Sr2BN2Br [R-3m] (at T = 600 K) was studied in DFT-r2SCAN, where its isochoric heat capacity equals 1.73 MJ/(m³ K).

Sc2C3N6 [R-3c] (at T = 600 K) was studied in DFT-r2SCAN, where its isochoric heat capacity equals 2.50 MJ/(m³ K).

Rh2S3O12 [R-3] (at T = 300 K) was studied in DFT-r2SCAN, where its isochoric heat capacity equals 2.09 MJ/(m³ K).